DFT results

With hybrid DFT (HSE06), we obtain for lanthanum trifluoride (LaF$_3$) (P6$_3$/mmc, No. 194) (-2% uniaxial deformation along [0001]) a calculated band gap of 9.6 eV. As measured, unstrained LaF3 (P-3c1) has a band gap of 9.7 eV.
With r2SCAN+D3(BJ), we obtain for HfZrTaSe6 (R3) a lattice constant a of 6.341 Å, a lattice constant c of 18.62 Å, a density of 7.102 g/cm³ and a mean distance to the nearest neighbour of 2.619 Å.